1. Ag2Cr3TaS8 (#1): r²SCAN shifted to the HSE06 gap refractive index in the long-wavelength limit 2.88, ion-clamped dielectric constant 8.28, index of refraction n for 589 nm light 3.51, birefringence in the long-wavelength limit 0.277, Δn at 589 nm 0.626, lowest photon energy with direct absorption coefficient α_dir ≥ 1 μm⁻¹ 1.83 eV
2. amorphous Zn57Al18Si18Sn7 oxide: r²SCAN+rVV10 (remark: a learned potential made the glass; this method failed its lab check; its conductivities tend to be low) Allen-Feldman thermal conductivity at 100 K 0.420 W/mK, Allen-Feldman thermal conductivity at 150 K 0.555 W/mK, Allen-Feldman thermal conductivity at 200 K 0.646 W/mK, Allen-Feldman thermal conductivity at 250 K 0.709 W/mK, Allen-Feldman thermal conductivity at 400 K 0.809 W/mK, Allen-Feldman thermal conductivity at 500 K 0.840 W/mK
3. Ba6RhAgAu2 (#146): r²SCAN computed energy gap 0.00 eV
4. NaZnVF6 (#163): r²SCAN+U E above hull 20 meV per atom, crystal density 3.67 g cm⁻³